Simulation summary

Calculations on Cu2PdFe (space group #99) (+2% uniaxial deformation along [100]) with MACE-MPA-0 (machine-learned potential) yield a minimum optical phonon frequency ω_min at the Γ point (imaginary modes negative) of 107.4 cm-1.

With r²SCAN, we obtain for MoTiSi2 (space group #4) a magnetic moment of 0.00 μB per atom.

With r2SCAN+rVV10, we obtain for SnFeNa2S4 (space group #82) a NV (300 K) of 2e+20 cm⁻³, a separation of the two highest valence bands in the VBM spin channel of 1.99 eV and an energy distance to the opposite-spin VBM of 0.76 eV.

Calculations on Al2Ag2La (space group #139) (biaxial ε∥ = -0.75%, (110) plane) with LDA yield a volume per atom of 20.2 Å3/atom.

Calculations on Sr2ZrO4 (space group Pbam) with PBEsol yield a minimum optical phonon frequency ω_min at the Γ point (imaginary modes negative) of 80.95 cm-1, a lattice thermal conductivity (κxx + κyy + κzz)/3 at 300 K of 6.412 W/m-K and an average lattice thermal conductivity of the isotopically pure crystal at 300 K of 6.439 W/m-K.

Calculations on MnAs (10-10) [P63/mmc]/Ga2AsP (100) [P-4m2] [zincblende (110)] with r2SCAN+rVV10 with HSE06 band edges (remark: this method failed a lab check: a barrier's change between two metals on one substrate) yield a Schottky barrier height for electrons of 1.21 eV and a Schottky barrier height for holes of 0.55 eV.

Calculations on C10H8ClNO2S (space group #2) with HSE06+D3 yield a calculated Eg^dir of 5.065 eV.

With r²SCAN, we obtain for Ni7ScCa2P3 (space group #119) a free-carrier plasma frequency of 2.66 eV, a root-mean-square Fermi velocity of 2.74 ×10⁵ m/s, a product of resistivity and mean free path of 20.4 ×10⁻¹⁶ Ω m², a lowest plasma frequency ωp of 1.10 eV, a maximum plasma frequency of 3.17 eV and a resistivity scaling figure of merit ρλ for the best axis of 14.6 ×10⁻¹⁶ Ω m².

With HSE06, we obtain for a C-on-O substitution neighboring a Li-on-Ga substitution (CO–LiGa) in monoclinic gallia (remark: C_O–Li_Ga(+4) has rearranged away from the named sites) a (2+/4+) level relative to the valence band maximum of 2.75 eV and a (2+/4+) level's depth below the conduction band minimum of 1.43 eV.

With r²SCAN, we obtain for MnLaC2 (space group #9) a Mn quadrupolar coupling magnitude of 84.0 MHz and a highest Mn NQR frequency of 24.9 MHz.

With r2SCAN with the coupling to phonons, we obtain for Al3GaZn3 (space group #148) (spin-orbit: if heavy) a Sommerfeld coefficient γ (r2SCAN, SOC-corrected where applicable) of 8.50 mJ/(mol K²).

With PET-OMAD-S (machine-learned potential), we obtain for RbPt2Se3 (space group R-3m) a ΔEf of -0.63 eV atom⁻¹.

With r²SCAN, we obtain for amorphous Co65P19Ta16 (remark: a learned potential made the glass; this method failed its lab check) a vibrational thermal conductivity at 300 K of 0.64 W/m-K.

Calculations on a random alloy of CuIn0.75B0.25S2 (space group I-42d) with r²SCAN yield a mixing enthalpy ΔH_mix of 47.8 meV per atom, an interaction parameter Ω of 1.019 eV per shared site, a crystal density of 4.64 g/cm³ and a deviation from Vegard's law, (V − V_Vegard)/V_Vegard of 0.5 %.

Calculations on Fe3MnHf2 (space group #194) with r2SCAN + SOC yield a magnetocrystalline anisotropy constant of 1.22 MJ/m³, a MCA energy of 0.17 meV per magnetic atom, a magnetic anisotropy field HK of 3.2 T, a magnetic hardness parameter of 1.30, a theoretical maximum energy product of 181 kJ/m³ and a spin magnetization of 0.95 T.

With HSE06, we obtain for N on O's site in BaNbSbO6 (space group P-31c) a (2+/3+) level relative to the valence band maximum of 0.26 eV, a (2+/3+) level's depth below the conduction band minimum of 3.95 eV, a (+/2+) level relative to the valence band maximum of 1.64 eV, a (+/2+) level's depth below the conduction band minimum of 2.56 eV, a (0/+) level relative to the valence band maximum of 1.97 eV and a donor ionization energy (0/+) of 2.24 eV.

With r2SCAN+U, we obtain for MoHf2Ba3O9 (space group #12) a mean vibrational wavenumber of the Ba sublattice of 104 cm-1, a mean vibrational wavenumber of the Hf sublattice of 167 cm-1, a mean vibrational wavenumber of the Mo sublattice of 250 cm-1 and a mean vibrational wavenumber of the O sublattice of 384 cm-1.

With r2SCAN + SOC, we obtain for Ba2MnPt3Sb4 (space group P-4m2) a magnetocrystalline anisotropy constant of 0.075 MJ/m³, a MCA energy of 0.11 meV per magnetic atom and a spin magnetization of 0.20 T.

Calculations on RuLa2C (space group #71) with r2SCAN+rVV10 yield a maximum ρλ over the transport axes of 39.7 ×10⁻¹⁶ Ω m².

With r2SCAN+rVV10 with HSE06 band edges, we obtain for a Mg-on-Sc substitution (MgSc) in Sc2NdNa3Te6 (space group #12) (Δμ at the growth limit of lowest defect ΔHf) an E_form (EF at midgap) of -0.09 eV.

With r²SCAN, we obtain for ZnCu14Pt (space group #38) a Vzz at the Zn nucleus of -4.99 ×10²¹ V/m², a ηQ(Zn) of 0.05, a Zn quadrupolar coupling magnitude of 14.7 MHz and a highest Zn NQR frequency of 4.41 MHz.

Calculations on the (11-20) surface of Ba2CdZnO2S2 (space group P3m1) (10.2 Å film) with HISS yield an E_vac − E_VBM of 5.49 eV.

Calculations on ZnAg2Mg (space group #123) with HSE06 yield a DOS near EF (about ±0.2 eV) of 0.248 states/eV per atom.

Calculations on a K monovacancy (VK) in Al2K3As3 (space group #11) (2e site at (0.36, 0.25, 0.93), most favorable growth conditions for the defect) with r2SCAN+rVV10 with HSE06 band edges (remark: further charges may be stable) yield an E_form (EF at midgap) of -0.09 eV.